DFT results

Task: estimate the r²SCAN+rVV10 result for Pb2PoS (space group R-3m).
Answer: density 8.81 g/cm³, energy above competing phases 39 meV/atom and cohesive energy 3.40 eV/atom